DFT results

Formula	Space group	Functional	Cell volume V [Å³]	Number of atoms in the cell	Volume per atom [Å³]
Eu2ZnIn3	Cm	HSE06 hybrid DFT	332.0	12	27.67